First-principles data

We ran r2SCAN+rVV10 on rhombohedral cesium hexafluorotantalate(V) (space group R-3) and found that its cell volume (hexagonal axes) is 413.3 Å³, its number of formula units Z is 3 and its volume per atom is 17.22 Å³.
We ran GGA-PBEsol on monoclinic NiWTi2Si4 (space group Pm) and found that its cell volume (8 atoms) is 109.3 Å³.
When trigonal lithium fluorosilicate (space group P-31m) is calculated with r²SCAN, the cell volume (Z = 1) is 81.00 Å³ and the volume per atom is 9.000 Å³.
We ran r²SCAN on ScTiCu4ZnAl (space group P4/mmm) and found that its cell volume is 110.6 Å³ and its number of formula units Z is 1.
We ran GGA-PBEsol on hexagonal AuC6 (space group P6/mmm) and found that its cell volume (Z = 1) is 85.23 Å³.
We ran r²SCAN on Au3ZnSb2 (space group I4/mmm) and found that its cell volume (Z = 2) is 262.6 Å³.
When rhombohedral GaPdO2 (space group R-3m) is calculated with GGA-PBEsol, the cell volume (hexagonal axes) is 134.6 Å³ and the number of formula units Z is 3.
We ran CHGNet 0.3.0 (machine-learned potential) on kesterite-type copper manganese tin sulfide (remark: not the ground state) and found that its cell volume (16 atoms) is 329.1 Å³.
We ran GGA-PBEsol on Cd5S4Se (space group Cm) and found that its cell volume is 506.8 Å³ and its number of formula units Z is 2.
When tetragonal AlNa2H5 (space group P4/mmm) is calculated with r2SCAN+SOC, the cell volume (8 atoms) is 96.48 Å³ and the volume per atom is 12.06 Å³.
We ran r2SCAN+U on Sr7Cu4Tc6O21 (space group Fmmm) and found that its cell volume (152 atoms) is 2082 Å³ and its volume per atom is 13.70 Å³.
When rhombohedral Ga3In2As2Sb3 (space group R3m) is calculated with DFT-LDA, the cell volume (hexagonal axes) is 834.7 Å³, the number of formula units Z is 3 and the volume per atom is 27.82 Å³.
When tetragonal Zn5Pd4Hf (space group P4/mmm) is calculated with r²SCAN, the cell volume is 146.7 Å³, the number of formula units Z is 1 and the volume per atom is 14.67 Å³.
We ran PET-OMat-S+D3(BJ) (machine-learned potential) on tetragonal yttrium thiophosphate (space group I-4) and found that its cell volume is 267.4 Å³ and its number of atoms in the cell is 12.
We ran GGA-PBE on rhombohedral AlGa3N4 (space group R-3m) and found that its cell volume (hexagonal axes, 24 atoms) is 225.8 Å³ and its volume per atom is 9.410 Å³.
We ran r²SCAN on tetragonal InAuPd2 (space group P4/mmm) and found that its cell volume (Z = 1) is 66.49 Å³ and its volume per atom is 16.62 Å³.